| crystal | symmetry | system | theory | remark | result |
|---|---|---|---|---|---|
| cubic BN | - | Mg–S complex (Mg_B–S_N) | DFT-r2SCAN | - | binding energy (positive if they attract) (Mg_B(0) + S_N(+1) → Mg_B–S_N(+1)) -0.22 eV; binding energy (positive if they attract) (Mg_B(-1) + S_N(+1) → Mg_B–S_N(0)) 0.11 eV |
| CuAu-I ordered InGaAs2 | P-4m2 | Si on Ga's site next to a vacancy of Ga, an ordered alloy | DFT-HSE06 | Si_Ga–v_Ga can rearrange into a lower defect; v_Ga can rearrange into a lower defect | binding energy (positive if they attract) (Si_Ga(+1) + v_Ga(-2) → Si_Ga–v_Ga(-1)) 0.71 eV |
| bixbyite In₂O₃ | - | Si–F complex (Si_In–Fᵢ) | DFT-HSE06 | the host may rearrange around Si_In–F_i(+1); Si_In–F_i can rearrange into a lower defect; F_i can rearrange into a lower defect | binding energy (positive if they attract) (Fermi level at mid-gap) 0.74 eV |
| c-Si | - | Se–F complex (Se_Si–Fᵢ) | DFT-HSE06 | - | binding energy (positive if they attract) (Se_Si(0) + F_i(+1) → Se_Si–F_i(+1)) 1.57 eV; binding energy (positive if they attract) (Se_Si(+1) + F_i(-1) → Se_Si–F_i(0)) 1.19 eV |